First-principles data

Within r2SCAN+U, RbLiUCl6 in P-31c is found to have a number of 4p electrons per rubidium atom in filled states of 6.0, a centroid of the occupied Rb 4p PDOS (E_VBM = 0) of -9.61 eV, a number of 6d electrons per uranium atom in filled states of 2.1, a number of 5f electrons per uranium atom in filled states of 2.7, a centroid of the occupied U 5f PDOS (E_VBM = 0) of -0.75 eV and a number of 3p electrons per chlorine atom in filled states of 5.4.
P2Pd7Sb2Sr in C2/m, #12 was studied in r²SCAN, where its number of 3p electrons per phosphorus atom in filled states equals 3.8 and its normalized first moment of the occupied P 3p projected density of states about E_F equals -4.31 eV.
Within r²SCAN, TaRuIrPt intermetallic in Pmmm, #47 is found to have a number of 5d electrons per platinum atom in filled states of 8.7 and a normalized first moment of the occupied Pt 5d projected density of states about E_F of -4.52 eV.
barium silver bismuth phosphide (BaAg2BiP) in P4/nmm, #129 was studied in r2SCAN+rVV10, where its number of 6p electrons per bismuth atom in filled states equals 3.6, its normalized first moment of the occupied Bi 6p projected density of states about E_F equals -2.95 eV, its number of 3p electrons per phosphorus atom in filled states equals 4.5 and its normalized first moment of the occupied P 3p projected density of states about E_F equals -2.60 eV.
Within r²SCAN, rubidium thorium uranium nitride (Rb2ThUN4) in P2/m, #10 is found to have a number of 6d electrons per uranium atom in filled states of 2.0, a centroid of the occupied U 6d PDOS (E_VBM = 0) of -2.55 eV, a number of 5f electrons per uranium atom in filled states of 2.6, a centroid of the occupied U 5f PDOS (E_VBM = 0) of -1.32 eV, a number of 2p electrons per nitrogen atom in filled states of 3.9 and a centroid of the occupied N 2p PDOS (E_VBM = 0) of -1.76 eV.
Ni9AlSi2 in P4/mmm was studied in r²SCAN, where its number of 3d electrons per nickel atom in filled states equals 8.9, its normalized first moment of the occupied Ni 3d projected density of states about E_F equals -2.15 eV, its number of 3p electrons per aluminum atom in filled states equals 2.4, its normalized first moment of the occupied Al 3p projected density of states about E_F equals -4.38 eV, its number of 3p electrons per silicon atom in filled states equals 3.0 and its normalized first moment of the occupied Si 3p projected density of states about E_F equals -5.10 eV.
As2O2Sr2Zn3 in I4/mmm, #139 was studied in r²SCAN, where its number of 2p electrons per oxygen atom in filled states equals 5.4 and its centroid of the occupied O 2p PDOS (E_VBM = 0) equals -3.17 eV.
Within r²SCAN, calcium iridium silicide (CaIr2Si) in I41/amd, #141 is found to have a number of 5d electrons per iridium atom in filled states of 8.2, a normalized first moment of the occupied Ir 5d projected density of states about E_F of -3.14 eV, a number of 3p electrons per silicon atom in filled states of 2.9 and a normalized first moment of the occupied Si 3p projected density of states about E_F of -4.28 eV.